Calculated properties

orthorhombic Ca2PdPtN2 (Pmmm, orthorhombic) by DFT-LDA -> cell volume (6 atoms) 94.70 Å³, volume per atom 15.78 Å³
orthorhombic MnSbF8 (Cmcm, orthorhombic) by r2SCAN+U+rVV10 -> volume of the conventional unit cell 559.6 Å³, number of formula units Z 4, volume per atom 13.99 Å³
rhombohedral BaAl2ZrO6 (R32, rhombohedral) by rigid-ion Morse (force field) -> unit-cell volume (hexagonal axes) 327.7 Å³, number of atoms in the cell 30
orthorhombic Ag5Pt (Pmmm, orthorhombic) by HSE06 hybrid DFT -> unit cell volume 102.8 Å³, number of formula units Z 1
Mg3Al2Si3O12 (Ia-3d) by r2SCAN meta-GGA -> volume of the unit cell 1501 Å³, number of atoms in the cell 160, volume per atom 9.380 Å³
hexagonal titanium aluminum carbide 312 (Ti3AlC2) (P6_3/mmc, hexagonal) by r2SCAN0 -> unit cell volume 149.2 Å³, number of atoms in the cell 12
tetragonal TaMoSi2P2 (P4mm, tetragonal) by AM05 -> volume of the conventional unit cell 85.78 Å³, number of atoms in the cell 6
tetragonal Sc2Cu2Sn (P4/mbm, tetragonal) by PET-MAD-S 1.6 (machine-learned potential) -> cell volume V (10 atoms) 179.2 Å³
TiTaSi2 (Immm) by DFT (PBE) -> volume of the conventional unit cell 122.3 Å³, number of formula units Z 2, volume per atom 15.28 Å³
monoclinic KTlBiF6 (P2_1/c, monoclinic) by r2SCAN meta-GGA -> volume of the unit cell 609.8 Å³, number of formula units Z 4
hexagonal KAuSb (P6_3/mmc, hexagonal) by r2SCAN+rVV10 -> unit cell volume (6 atoms) 186.6 Å³
trigonal InAuZrCl6 (P3m1, trigonal) by DFT (PBEsol) -> unit cell volume (9 atoms) 296.7 Å³